First-principles data

compound	space group	case	expt.	theory	remark	result
AlInAs2(100) [zincblende (110)]/Ag2SeO4(011) interface	-	-	-	r²SCAN+rVV10 with HSE06 band edges	-	valence band offset of AlInAs2 with respect to Ag2SeO4 1.94 eV; conduction band offset of AlInAs2 with respect to Ag2SeO4 1.31 eV
monoclinic MoO2	-	-	density = 6.47 g/cm³ (given as specific gravity), cohesive energy = 6.03 eV per atom (atomization enthalpy at 298 K, from measured heats, thermochemical cycle)	r²SCAN+rVV10	-	ρ_calc 6.51 g/cm^3; ΔE vs. competing phases -63 meV atom⁻¹; cohesive energy of the solid 6.06 eV atom⁻¹; Fermi-level density of states 0.16 per eV per atom
MgZnTe2	P-4m2	Te vacancy	-	r²SCAN+rVV10 with HSE06 band edges	further charges may be stable	no-phonon line energy for hole trapping by the defect in charge state +1 1.28 eV; Franck–Condon shift for hole capture at charge +1 1.14 eV; average phonon energy ⟨ħω⟩ for hole trapping at a defect of charge +1 18 meV; lower-bound Huang-Rhys factor for capture of a hole by the defect with charge +1 64.2; classical nonradiative hole-trapping barrier (defect charge +1 before capture) 0.00 eV
Al1 In1 O3	R3	neutral vacant Al site (Vac_Al) (site 1 of 2), supercell of 40 atoms	-	r²SCAN	-	total spin moment per cell 3 μ_B; maximum spin magnetic moment on a single atom 0.540 μ_B
Ag1 Cu2 Pt1	R-3m	(11-20)-oriented surface, 5.4 Å slab	-	r²SCAN	-	surface energy σ 1.62 J m⁻²
Ga5 La1 Ni2	Immm	-	-	r²SCAN	-	magnitude of the Ni quadrupole coupling constant 3.14 MHz; highest Ni NQR frequency 1.63 MHz
As1 Hf4 Ni1	I422	-	-	r²SCAN	-	volume-normalized absorption cross section of a small nanosphere in water (400–700 nm) 16 μm²/μm³; volume-normalized absorption cross section of a small nanosphere in water (700–1350 nm) 5.1 μm²/μm³
LaY3Al8	P3m1	-	-	r²SCAN	-	bulk modulus B 80 GPa
Ba1 In6 Pb2	P4/mmm	-	-	PET-OMAD-S (machine-learned potential)	doubtful: it relaxed to a cell whose proportions differ from the given one's by over 8%	heat of formation -0.15 eV atom⁻¹
SrPd5(0001)/hexagonal MoS2(0001)	-	-	-	r²SCAN+rVV10	-	minimum interfacial distance 2.26 Å; dipole potential step across the interface -0.94 eV
L12 VCo3	-	-	-	r²SCAN	-	shear modulus μ 114 GPa; E-modulus 293 GPa
amorphous In81Mg19 oxide	-	-	-	r²SCAN	a learned potential made the glass	static relative permittivity 15.469
Ga1 P1 S2 Se1 Te1	P1	in the AlPS2TeSe lattice	-	LDA	-	theoretical band gap 0.86 eV
Er2 F3 Li1 O8 S2	Pbcn	-	-	r²SCAN	-	electron effective mass along a 1.5 m0; me*[010] 2.0 m0; electron effective mass along c 2.4 m0
Hg1 Mg1 S2	Cm	-	-	r²SCAN	-	distance between the nearest magnesium and sulfur atoms 2.45 Å; distance between the nearest mercury and sulfur atoms 2.55 Å
AgCmS2	P21/c	-	-	r²SCAN	-	distance between the nearest silver and sulfur atoms 2.43 Å; shortest Cm–S bond length 2.83 Å